{"formula": "rhombohedral barium titanium oxide", "case": "Cu on the Ba site, in the growth environment that most promotes this defect", "xc": "r²SCAN with HSE06 band edges", "formation energy with Fermi level at valence band top (charge +1) [eV]": -0.12, "formation energy with Fermi level at valence band top (charge -1) [eV]": 4.07}
{"formula": "barium lanthanum zinc oxide (BaLa2ZnO5)", "sg": "I4/mcm", "case": "Al on the Zn site, in the growth environment that most promotes this defect", "xc": "r²SCAN with HSE06 band edges", "remark": "further charges may be stable", "formation energy with Fermi level at valence band top (charge +1) [eV]": -2.55}
{"formula": "marcasite-type iron diselenide", "case": "S on the Se site, in the growth environment that most promotes this defect", "xc": "r²SCAN with HSE06 band edges", "formation energy with Fermi level at valence band top (charge +1) [eV]": -0.15, "formation energy with Fermi level at valence band top (charge 0) [eV]": 0.18}
{"formula": "sodium samarium selenide (NaSmSe2)", "sg": "R-3m", "case": "missing Na atom, in the growth environment that most promotes this defect", "xc": "r²SCAN+rVV10 with HSE06 band edges", "remark": "further charges may be stable", "formation energy with Fermi level at valence band top (charge +1) [eV]": 1.92, "formation energy with Fermi level at valence band top (charge 0) [eV]": 1.77, "formation energy with Fermi level at valence band top (charge -1) [eV]": 1.83}
{"formula": "AgMgAsO4", "sg": "I-4", "case": "Er on Ag's site, in equilibrium with the phases into which the crystal would decompose", "xc": "r²SCAN with HSE06 band edges", "formation energy with Fermi level at valence band top (charge +2) [eV]": -0.20, "formation energy with Fermi level at valence band top (charge 0) [eV]": 4.52}
{"formula": "rhombohedral germanium(II) telluride", "case": "Nb on the Ge site, in the growth environment that most promotes this defect", "xc": "r²SCAN+rVV10 with HSE06 band edges", "formation energy with Fermi level at valence band top (charge +3) [eV]": 1.90, "formation energy with Fermi level at valence band top (charge +2) [eV]": 1.82, "formation energy with Fermi level at valence band top (charge +1) [eV]": 1.84, "formation energy with Fermi level at valence band top (charge 0) [eV]": 2.03, "formation energy with Fermi level at valence band top (charge -2) [eV]": 3.61, "formation energy with Fermi level at valence band top (charge -3) [eV]": 4.34}
{"formula": "Ruddlesden–Popper Nd2Ti2O5S2", "case": "missing O atom, 8g site at (0, 0.5, 0.1), under growth conditions most favorable to the defect", "xc": "r²SCAN with HSE06 band edges", "remark": "further charges may be stable", "formation energy with Fermi level at valence band top (charge +2) [eV]": -1.93, "formation energy with Fermi level at valence band top (charge 0) [eV]": 1.42}
{"formula": "SnGeO4", "sg": "Cmmm", "case": "missing O atom, Wyckoff 4i, x = 0, y = 0.32, z = 0, growth conditions giving the defect its lowest formation energy", "xc": "r²SCAN with HSE06 band edges", "formation energy with Fermi level at valence band top (charge +2) [eV]": -3.50, "formation energy with Fermi level at valence band top (charge 0) [eV]": 1.81}